CHGNet 0.3.0 (machine-learned potential) predicts that BaNi2O8P2 in R-3, no. 148 has a unit cell volume (hexagonal axes) of 491.3 Å³ and a number of formula units Z of 3.
BEEF-vdW predicts that MoNb2Ni in Fm-3m, no. 225 has a unit cell volume of 254.8 Å³ and a number of formula units Z of 4.
EAM (force field) predicts that TaW3 in Fm-3m, no. 225 has a unit cell volume (16 atoms) of 260.4 Å³ and a volume per atom of 16.27 Å³.
DFT-PBE gives Ga2Al2AsP3 in Fmm2 a unit cell volume of 695.7 Å³, a number of formula units Z of 4 and a volume per atom of 21.74 Å³.
HISS gives CGe3Pb4 in P3m1, no. 156 a unit cell volume (8 atoms) of 217.4 Å³.
DFT-PBEsol gives dipotassium sodium hexafluoroaluminate in Fm-3m, no. 225 a unit cell volume (Z = 4) of 535.6 Å³.
DFT-r2SCAN gives InAl2PAs2 in Cm a unit cell volume (Z = 2) of 284.3 Å³.
r²SCAN+D3(BJ) gives InHBrI in R3m (remark: doubtful: it relaxed to a cell whose proportions differ from the given one's by over 8%) a unit cell volume (hexagonal axes, Z = 3) of 278.6 Å³.
SevenNet-l3i5 (machine-learned potential) gives BaCo2Sn2 in I4/mmm, no. 139 a unit cell volume (Z = 2) of 236.5 Å³ and a volume per atom of 23.65 Å³.
DFT-PBE gives AuCuIn in Imma, no. 74 a unit cell volume (12 atoms) of 218.5 Å³.
r²SCAN+rVV10 predicts that K2P2S7Y in C2, no. 5 has a unit cell volume (Z = 4) of 1236 Å³.
DFT (LDA) gives Ag2AuCu in P4/mmm, no. 123 a unit cell volume (4 atoms) of 59.88 Å³.
DFT-r2SCAN predicts that La2NiAuSn2 in P3m1 has a unit cell volume (Z = 1) of 151.6 Å³.
PET-OMat-S (machine-learned potential) predicts that O7Pr2V2 in Fd-3m, no. 227 has a unit cell volume (Z = 8) of 1123 Å³ and a volume per atom of 12.76 Å³.
DFT-HSE06 predicts that CuLa2Pt in Amm2, no. 38 has a unit cell volume (8 atoms) of 205.0 Å³.
rev-vdW-DF2 predicts that S3SeTe4Zr4 in P3m1, no. 156 has a unit cell volume of 324.6 Å³, a number of formula units Z of 1 and a volume per atom of 27.05 Å³.
HISS+SOC predicts that IrTi2 in I4/mmm, no. 139 has a unit cell volume (Z = 2) of 89.78 Å³.
DFT-PBEsol gives CaO8TiV2 in I-4m2, no. 119 a unit cell volume (24 atoms) of 281.0 Å³.
optB86b-vdW predicts that NbO4Pb2 in I4/mmm, no. 139 has a unit cell volume of 212.8 Å³ and a number of formula units Z of 2.
DFT-PBEsol predicts that Co3Ge4Mo in R3, no. 146 has a unit cell volume (hexagonal axes, Z = 3) of 312.4 Å³.
DFT-PBEsol predicts that Hf2N5Nb2Ti in Immm, no. 71 has a unit cell volume of 212.2 Å³, a number of formula units Z of 2 and a volume per atom of 10.61 Å³.
r²SCAN+SOC gives Mo4Pd4TiV3 in I4mm, no. 107 a unit cell volume of 355.7 Å³ and a number of atoms in the cell of 24.
DFT-r2SCAN gives LaNaO4Tc in Aem2, no. 39 a unit cell volume of 372.7 Å³, a number of atoms in the cell of 28 and a volume per atom of 13.31 Å³.
HSEsol gives Au3Sn in Fm-3m, no. 225 a unit cell volume of 296.0 Å³ and a number of formula units Z of 4.
DFT-r2SCAN gives Hf2GeN in P63/mmc a unit cell volume (Z = 2) of 121.3 Å³.
r²SCAN+rVV10 gives CCoIrMgRu in Pmmm, no. 47 a unit cell volume (5 atoms) of 60.89 Å³.
DFT-r2SCAN predicts that Hg3InNi in R-3m, no. 166 has a unit cell volume (hexagonal axes) of 334.5 Å³ and a number of formula units Z of 3.
DFT-PBE predicts that Al3Ni2Ru in P-3m1, no. 164 has a unit cell volume (Z = 1) of 75.83 Å³ and a volume per atom of 12.64 Å³.
DFT-r2SCAN predicts that MgNi2Ti in Fm-3m, no. 225 has a unit cell volume of 213.0 Å³, a number of atoms in the cell of 16 and a volume per atom of 13.31 Å³.
DFT-PBE predicts that CoCu4In in Cmc21, no. 36 has a unit cell volume (Z = 4) of 325.4 Å³.
DFT-r2SCAN gives LiLuOF2 in Cmcm a unit cell volume (20 atoms) of 224.8 Å³ and a volume per atom of 11.24 Å³.
DFT-r2SCAN gives AsCa2MgP in Cmc21, no. 36 a unit cell volume (20 atoms) of 486.0 Å³.